First-principles data

Compound, Space group, System, Method, Result, observed
intermetallic PdPt₂Ni₄, C2/m, -, PBEsol+DMFT, electronic heat capacity coefficient 69.412 mJ/(mol K²), -
intermetallic Zn₃Pt₆CoNi₂, C2/m, -, PBEsol+DMFT, electronic heat capacity coefficient 118.09 mJ/(mol K²), -
double perovskite Ba₂YSbO₆, -, -, r2SCAN meta-GGA, vibrational entropy at 50 K 22 J/(mol K); vibrational entropy at 100 K 76 J/(mol K); vibrational entropy at 200 K 173 J/(mol K); vibrational entropy at 298 K 249 J/(mol K); vibrational entropy at 600 K 404 J/(mol K); vibrational entropy at 1000 K 527 J/(mol K), -
intermetallic Sc₂In, P-62m, -, r2SCAN meta-GGA, formation energy relative to the convex hull 58 meV atom⁻¹; cohesive energy per atom 3.90 eV/atom; N(E_F) 0.67 per eV per atom; bare electronic specific heat coefficient γ 4.74 mJ/(mol K²); mass density 4.79 g/cm3, -
CuNiSnS4, Imma, -, r2SCAN meta-GGA, formation energy relative to the convex hull 26 meV atom⁻¹; cohesive energy per atom 3.83 eV/atom; N(E_F) 0.28 per eV per atom; bare electronic specific heat coefficient γ 4.62 mJ/(mol K²); mass density 4.80 g/cm3; formation enthalpy with spin-orbit coupling -0.452 eV/atom, -
RaSrCu₃AmO₇, Pmm2, -, r2SCAN+U, N(E_F) 0.37 per eV per atom; bare electronic specific heat coefficient γ 11.4 mJ/(mol K²); mass density 8.17 g/cm3; formation enthalpy with spin-orbit coupling -1.996 eV/atom; N(E_F) including spin-orbit coupling 0.36 per eV per atom, -
wurtzite LiF, P6₃mc, -, "r2SCAN, harmonic, at constant volume", lattice specific heat at 298 K in the harmonic approximation (r2SCAN) 38.2 J/(mol K), "LiF (Fm-3m): heat capacity = 42 J/(mol K) (single crystal, at 273 or 293 K)"
intermetallic ZrAg₃, Pmmn, -, r2SCAN meta-GGA, formation energy relative to the convex hull 36 meV atom⁻¹; cohesive energy per atom 3.60 eV/atom; N(E_F) 0.65 per eV per atom; bare electronic specific heat coefficient γ 6.12 mJ/(mol K²); mass density 9.43 g/cm3, -
lanthanum iron gallium carbide LaFe₂Ga₂C, P4/mmm, -, r2SCAN meta-GGA, formation energy relative to the convex hull 174 meV atom⁻¹; cohesive energy per atom 4.66 eV/atom; N(E_F) 0.42 per eV per atom; bare electronic specific heat coefficient γ 5.88 mJ/(mol K²); mass density 7.28 g/cm3, -
Mg6RhIn, R-3m, -, r2SCAN meta-GGA, formation energy relative to the convex hull 64 meV atom⁻¹; cohesive energy per atom 2.45 eV/atom; N(E_F) 0.35 per eV per atom; bare electronic specific heat coefficient γ 6.56 mJ/(mol K²); mass density 3.90 g/cm3, -
intermetallic MoZn₃Ga₃, R-3m, -, PBEsol+DMFT, electronic heat capacity coefficient 7.273 mJ/(mol K²), -
PtCoO2, R-3m, -, PET-OMAD-S (machine-learned potential), entropy at 298.15 K 67.48 J/(mol K), -
L12 TiIr₃, Pm-3m, "(111) surface, 11.1 Å slab", PBEsol+DMFT, electronic heat capacity coefficient 9.724 mJ/(mol K²), -
intermetallic TaNbMn₄, F-43m, -, r2SCAN meta-GGA, formation energy relative to the convex hull 52 meV atom⁻¹; cohesive energy per atom 4.57 eV/atom; N(E_F) 0.90 per eV per atom; bare electronic specific heat coefficient γ 12.72 mJ/(mol K²); mass density 9.75 g/cm3; formation enthalpy with spin-orbit coupling -0.025 eV/atom, -
chromium molybdenum arsenide CrMoAs₂, Pmc2₁, -, PBEsol+DMFT, electronic heat capacity coefficient 15.996 mJ/(mol K²), -
intermetallic Ir₄CoAl₅, P4/mmm, -, PBEsol+DMFT, electronic heat capacity coefficient 7.38 mJ/(mol K²), -